Computed values

AlPd5Sb (P4/mmm, tetragonal) by DFT-HSE06 → calculated E_g^SOC 0.00 eV
ordered Hf0.5Zr0.5Fe (P4/mmm, tetragonal) by DFT-r2SCAN → calculated E_g^SOC 0.00 eV
Bi3SnIn2 (P21/m, monoclinic) by r²SCAN+rVV10 → calculated E_g^SOC 0.00 eV
Mg0.886Hg0.114Te (F-43m, cubic), random substitutional alloy by DFT-HSE06 → calculated E_g^SOC 2.38 eV, calculated band-gap bowing 2.98 eV
Al0.891Ga0.109As (F-43m, cubic), random substitutional alloy by DFT-HSE06 → calculated E_g^SOC 1.98 eV, calculated direct band gap 2.64 eV, calculated band-gap bowing 0.08 eV
In1.3Sc0.7Ge2O7 (C2/m, monoclinic), random substitutional alloy by DFT-HSE06 (remark: The cell didn't keep the structure that is given, since the atoms of one kind of site moved 0.09 Å together, so its values are those of a distorted form) → calculated E_g^SOC 4.46 eV
Y3Te2S (C2/m) by DFT-HSE06 → calculated E_g^SOC 0.00 eV
Zn0.875Mg0.125SiN2 (Pna21, orthorhombic), random substitutional alloy by DFT-HSE06 → calculated E_g^SOC 4.91 eV, calculated direct band gap 5.33 eV, calculated band-gap bowing 0.28 eV
Bi2InAg2 (P21/m, monoclinic) by DFT-HSE06 → calculated E_g^SOC 0.00 eV
PtRu2Ta3 (Pmma, orthorhombic) by DFT-r2SCAN → calculated E_g^SOC 0.00 eV
BiAgMg (R3m, rhombohedral) by DFT-HSE06 → calculated E_g^SOC 0.00 eV
Fe2UB6 (Immm, orthorhombic) by DFT-r2SCAN → calculated E_g^SOC 0.00 eV